Computed values

The (01-12) surface of CaUO4 in R-3m was studied in HSE06, with the vacuum from r2SCAN+rVV10, where its HSE06 ionization potential of the most stable surface equals 7.66 eV and its surface electron affinity χ calculated with HSE06 equals 3.83 eV.